DFT results

Task: estimate the DFT-r2SCAN result for B2 MnHg.
Answer: net magnetization 0.0 Bohr magnetons per atom